{"formula": "a-La0.53Zr0.4Ta0.07O1.77", "xc": "r2SCAN+rVV10", "remark": "a learned potential made the glass", "phonon contribution to the entropy at 300 K [k_B per atom]": 2.75, "phonon zero-point energy [meV per atom]": 58.4}
{"formula": "iron-cobalt-boron amorphous alloy (70 at.% Fe, 10 at.% Co and 20 at.% B)", "xc": "DFT-r2SCAN", "remark": "a learned potential made the glass", "phonon contribution to the entropy at 300 K [k_B per atom]": 2.97, "phonon zero-point energy [meV per atom]": 48.9}
{"formula": "amorphous B68C32 at 1.972 g/cm³", "xc": "r2SCAN+rVV10", "remark": "a learned potential made the glass", "phonon contribution to the entropy at 300 K [k_B per atom]": 0.920, "phonon zero-point energy [meV per atom]": 127}
{"formula": "a-Se0.68Ge0.18Ga0.14", "xc": "r2SCAN+rVV10", "remark": "a learned potential made the glass", "phonon contribution to the entropy at 300 K [k_B per atom]": 4.76, "phonon zero-point energy [meV per atom]": 28.3}
{"formula": "a-Te0.5Se0.38As0.12", "xc": "r2SCAN+rVV10", "remark": "a learned potential made the glass", "phonon contribution to the entropy at 300 K [k_B per atom]": 5.75, "phonon zero-point energy [meV per atom]": 20.1}
{"formula": "a-Sb0.32Se0.3Ge0.25Ga0.13", "xc": "r2SCAN+rVV10", "remark": "a learned potential made the glass", "phonon contribution to the entropy at 300 K [k_B per atom]": 4.94, "phonon zero-point energy [meV per atom]": 25.0}
{"formula": "a-ZrSiHfOx (Zr:Si:Hf = 69:25:6)", "xc": "r2SCAN+rVV10", "remark": "a learned potential made the glass", "phonon contribution to the entropy at 300 K [k_B per atom]": 2.12, "phonon zero-point energy [meV per atom]": 77.1}
{"formula": "amorphous Ga29Ge29In29Zn13 oxide", "xc": "r2SCAN+rVV10", "remark": "a learned potential made the glass", "phonon contribution to the entropy at 300 K [k_B per atom]": 2.44, "phonon zero-point energy [meV per atom]": 69.4}
{"formula": "a-Pb0.5Ta0.5O1.75", "xc": "r2SCAN+rVV10", "remark": "a learned potential made the glass", "phonon contribution to the entropy at 300 K [k_B per atom]": 3.25, "phonon zero-point energy [meV per atom]": 58.8}
{"formula": "a-S0.79P0.13Sb0.08", "xc": "r2SCAN+rVV10", "remark": "a learned potential made the glass", "phonon contribution to the entropy at 300 K [k_B per atom]": 3.75, "phonon zero-point energy [meV per atom]": 45.3}
{"formula": "a-NbTaOx (Nb:Ta = 72:28)", "xc": "r2SCAN+rVV10", "remark": "a learned potential made the glass; the cells have voids", "phonon contribution to the entropy at 300 K [k_B per atom]": 2.41, "phonon zero-point energy [meV per atom]": 71.5}
{"formula": "a-Si0.5K0.3B0.13Na0.07O1.38", "xc": "r2SCAN+rVV10", "remark": "a learned potential made the glass; the cells have voids", "phonon contribution to the entropy at 300 K [k_B per atom]": 2.24, "phonon zero-point energy [meV per atom]": 91.6}